1. monoclinic CuNi2(PO4)2 (0 1 0) [P21/c, monoclinic], outermost layer O (out of PO2), subsurface PO (out of PO2), Ni, O, O, Cu, O, O, Ni and PO2, from the bulk band edges: r2SCAN+U surface ionization potential 9.43 eV
2. SrSc2O4 [Cmcm], (001) surface, ending in O over Sc, from the bulk band edges: DFT (r2SCAN) surface ionization potential 6.07 eV
3. monoclinic Rb2PuO2Cl4 (1 0 0) [C2/m, monoclinic], outermost layer Rb, subsurface O, from the bulk band edges: r2SCAN+rVV10 surface ionization potential 6.35 eV
4. Gd2Mo4O15 [P-1], (1-10) surface, ending in O over Gd and O, from the bulk band edges: hybrid DFT (HSE06) surface ionization potential 7.72 eV
5. monoclinic Y2ScGaN4 (0 1 0) [C2/m, monoclinic], 6.5 Å thick: r2SCAN+D3(BJ) surface ionization potential 3.32 eV
6. rock-salt SrTe (1 1 0), outermost layer a half-occupied layer of SrTe, subsurface SrTe, from the bulk band edges: r2SCAN+rVV10 surface ionization potential 4.73 eV
7. C6H12N2O6P2Zn2 [P21/c], (10-1) surface, ending in H over half a plane of C, N and OH, from the bulk band edges: hybrid DFT (HSE06) surface ionization potential 7.15 eV
8. C12H24MgO2 [P-1], (111) surface, ending in H (out of H6C3) over H, H2C (out of H8C5), H6C4 (out of H8C5), H, H5C3 (out of H6C3) and HO, from the bulk band edges: r2SCAN+rVV10 surface ionization potential 3.75 eV
9. tetragonal TiTaO4 (3 1 0) [I41md, tetragonal], outermost layer 2 O, subsurface TiTa, from the bulk band edges: hybrid DFT (HSE06) surface ionization potential 6.05 eV
10. monoclinic ordered Sc0.125Ga0.875N (0 0 1) [Cm, monoclinic], outermost layer ScGaN2, subsurface Ga2N2, from the bulk band edges: hybrid DFT (HSE06) surface ionization potential 4.81 eV
11. cubic MgIn6As4Se4 (1 1 0) [F-43m, cubic]: r2SCAN+rVV10 surface ionization potential 4.80 eV
12. tetragonal Ba2Ag2CoO2Se2 (0 0 1) [I4/mmm, tetragonal], outermost layer a half-occupied layer of Se, subsurface Ba, from the bulk band edges: DFT (r2SCAN) surface ionization potential 4.76 eV
13. orthorhombic AsPO5 (0 0 1) [P212121, orthorhombic], outermost layer 2 O, subsurface As, from the bulk band edges: hybrid DFT (HSE06) surface ionization potential 11.26 eV
14. perovskite TbRhO3 (1 0 0), outermost layer 2 O, subsurface Tb, from the bulk band edges: hybrid DFT (HSE06) (remark: 4f levels left out) surface ionization potential 5.65 eV
15. monoclinic Cu2MgSiSe2S2 (0 0 1) [C2, monoclinic], outermost layer a half-occupied layer of Mg, subsurface Se, from the bulk band edges: DFT (r2SCAN) surface ionization potential 5.02 eV
16. C5A3 (Ca5Al6O14), (1 1 0) surface plane: DFT (r2SCAN) surface ionization potential 5.82 eV